* WNb in Cmmm: r2SCAN imaginary part of the interband dielectric function at 0.5 eV 41, imaginary part of the interband dielectric function at 0.75 eV 33, imaginary part of the interband dielectric function at 1 eV 26, imaginary part of the interband dielectric function at 1.25 eV 23, imaginary part of the interband dielectric function at 1.5 eV 24, imaginary part of the interband dielectric function at 2 eV 24
* GaIn4Y5 in P4/mmm: r2SCAN imaginary part of the interband dielectric function at 0.5 eV 21, imaginary part of the interband dielectric function at 0.75 eV 29, imaginary part of the interband dielectric function at 1 eV 36, imaginary part of the interband dielectric function at 1.25 eV 39, imaginary part of the interband dielectric function at 1.5 eV 32, imaginary part of the interband dielectric function at 2 eV 26
* Sc6Ge2PTe3 in C2/m: r2SCAN imaginary part of the interband dielectric function at 0.5 eV 0.46, imaginary part of the interband dielectric function at 0.75 eV 1.7, imaginary part of the interband dielectric function at 1 eV 5.6, imaginary part of the interband dielectric function at 1.25 eV 12, imaginary part of the interband dielectric function at 1.5 eV 15, imaginary part of the interband dielectric function at 2 eV 14
* Au4Ga2Bi3 in C2/m: r2SCAN imaginary part of the interband dielectric function at 3 eV 10, imaginary part of the interband dielectric function at 5 eV 5.2
* La3SeS2 in P-3m1: r2SCAN+rVV10 imaginary part of the interband dielectric function at 3 eV 2.1, imaginary part of the interband dielectric function at 5 eV 5.0
* CaScAl2 in P4/mmm: r2SCAN imaginary part of the interband dielectric function at 0.5 eV 8.0, imaginary part of the interband dielectric function at 0.75 eV 16, imaginary part of the interband dielectric function at 1 eV 18, imaginary part of the interband dielectric function at 1.25 eV 17, imaginary part of the interband dielectric function at 1.5 eV 22, imaginary part of the interband dielectric function at 2 eV 25
* Ga2Ni9Nb in P4/mmm: r2SCAN imaginary part of the interband dielectric function at 0.5 eV 35, imaginary part of the interband dielectric function at 0.75 eV 52, imaginary part of the interband dielectric function at 1 eV 62, imaginary part of the interband dielectric function at 1.25 eV 69, imaginary part of the interband dielectric function at 1.5 eV 60, imaginary part of the interband dielectric function at 2 eV 27
* Sn4BiTe3 in I4/mmm: r2SCAN+rVV10 imaginary part of the interband dielectric function at 0.5 eV 63, imaginary part of the interband dielectric function at 0.75 eV 49, imaginary part of the interband dielectric function at 1 eV 52, imaginary part of the interband dielectric function at 1.25 eV 78, imaginary part of the interband dielectric function at 1.5 eV 64, imaginary part of the interband dielectric function at 2 eV 33
* ZrSc2Y in Amm2: r2SCAN imaginary part of the interband dielectric function at 3 eV 11, imaginary part of the interband dielectric function at 5 eV 4.8
* C14 Laves phase Au2K in P6_3/mmc: r2SCAN imaginary part of the interband dielectric function at 3 eV 8.5, imaginary part of the interband dielectric function at 5 eV 3.8
* PtLaSb in P3m1: r2SCAN+rVV10 imaginary part of the interband dielectric function at 0.5 eV 13, imaginary part of the interband dielectric function at 0.75 eV 7.8, imaginary part of the interband dielectric function at 1 eV 5.2, imaginary part of the interband dielectric function at 1.25 eV 11, imaginary part of the interband dielectric function at 1.5 eV 33, imaginary part of the interband dielectric function at 2 eV 11
* GaIrZr2 in P2_1/m: r2SCAN imaginary part of the interband dielectric function at 0.5 eV 61, imaginary part of the interband dielectric function at 0.75 eV 37, imaginary part of the interband dielectric function at 1 eV 31, imaginary part of the interband dielectric function at 1.25 eV 29, imaginary part of the interband dielectric function at 1.5 eV 24, imaginary part of the interband dielectric function at 2 eV 21
* Ni16Mn6As7 in Fm-3m: r2SCAN imaginary part of the interband dielectric function at 0.5 eV 69, imaginary part of the interband dielectric function at 0.75 eV 59, imaginary part of the interband dielectric function at 1 eV 44, imaginary part of the interband dielectric function at 1.25 eV 35, imaginary part of the interband dielectric function at 1.5 eV 24, imaginary part of the interband dielectric function at 2 eV 16
* UNTe in P4/nmm: r2SCAN imaginary part of the interband dielectric function at 0.5 eV 15, imaginary part of the interband dielectric function at 0.75 eV 12, imaginary part of the interband dielectric function at 1 eV 13, imaginary part of the interband dielectric function at 1.25 eV 13, imaginary part of the interband dielectric function at 1.5 eV 12, imaginary part of the interband dielectric function at 2 eV 16
* InCu2Dy2 in P4/mbm: r2SCAN imaginary part of the interband dielectric function at 3 eV 12, imaginary part of the interband dielectric function at 5 eV 5.9
* Ru2TaHf in P4/mmm: r2SCAN imaginary part of the interband dielectric function at 3 eV 22, imaginary part of the interband dielectric function at 5 eV 16
* Sr3Zn2In in Cmmm: r2SCAN imaginary part of the interband dielectric function at 0.5 eV 69, imaginary part of the interband dielectric function at 0.75 eV 28, imaginary part of the interband dielectric function at 1 eV 19, imaginary part of the interband dielectric function at 1.25 eV 14, imaginary part of the interband dielectric function at 1.5 eV 13, imaginary part of the interband dielectric function at 2 eV 12
* In2Pd6Sr3 in Im-3m: r2SCAN imaginary part of the interband dielectric function at 3 eV 9.4, imaginary part of the interband dielectric function at 5 eV 3.2
* Mg2TiPd9 in P4/mmm: r2SCAN imaginary part of the interband dielectric function at 3 eV 16, imaginary part of the interband dielectric function at 5 eV 5.0
* PtPd8Ca3 in R-3m: r2SCAN imaginary part of the interband dielectric function at 0.5 eV 62, imaginary part of the interband dielectric function at 0.75 eV 50, imaginary part of the interband dielectric function at 1 eV 59, imaginary part of the interband dielectric function at 1.25 eV 35, imaginary part of the interband dielectric function at 1.5 eV 25, imaginary part of the interband dielectric function at 2 eV 18
* Al4Pt4Pd5 in I4/m: r2SCAN imaginary part of the interband dielectric function at 3 eV 10, imaginary part of the interband dielectric function at 5 eV 5.4
* NiVTa in Amm2: r2SCAN imaginary part of the interband dielectric function at 3 eV 20, imaginary part of the interband dielectric function at 5 eV 13
* CuYP in P-6m2: r2SCAN imaginary part of the interband dielectric function at 3 eV 10, imaginary part of the interband dielectric function at 5 eV 9.5
* Hg4CdSe5 in I-4m2: r2SCAN+rVV10 imaginary part of the interband dielectric function at 3 eV 6.5, imaginary part of the interband dielectric function at 5 eV 6.3
* AlGaIr in Pnma: r2SCAN imaginary part of the interband dielectric function at 3 eV 14, imaginary part of the interband dielectric function at 5 eV 14
* Zn3PtBa2 in Fmmm: r2SCAN imaginary part of the interband dielectric function at 3 eV 6.4, imaginary part of the interband dielectric function at 5 eV 3.1
* Sc3RuIn in Fmmm: r2SCAN imaginary part of the interband dielectric function at 3 eV 16, imaginary part of the interband dielectric function at 5 eV 8.8
* AgPtPd2Sc4 in R-3m: r2SCAN imaginary part of the interband dielectric function at 3 eV 5.1, imaginary part of the interband dielectric function at 5 eV 12
* Ga2Cu15Sr2 in R-3m: r2SCAN imaginary part of the interband dielectric function at 3 eV 7.9, imaginary part of the interband dielectric function at 5 eV 5.0
* CuNiHf in Cmcm: r2SCAN imaginary part of the interband dielectric function at 0.5 eV 51, imaginary part of the interband dielectric function at 0.75 eV 43, imaginary part of the interband dielectric function at 1 eV 34, imaginary part of the interband dielectric function at 1.25 eV 34, imaginary part of the interband dielectric function at 1.5 eV 26, imaginary part of the interband dielectric function at 2 eV 16
* AgFe4Hf in F-43m: r2SCAN imaginary part of the interband dielectric function at 0.5 eV 55, imaginary part of the interband dielectric function at 0.75 eV 85, imaginary part of the interband dielectric function at 1 eV 52, imaginary part of the interband dielectric function at 1.25 eV 40, imaginary part of the interband dielectric function at 1.5 eV 34, imaginary part of the interband dielectric function at 2 eV 20
* GaPtGe in F-43m: r2SCAN imaginary part of the interband dielectric function at 3 eV 13, imaginary part of the interband dielectric function at 5 eV 4.9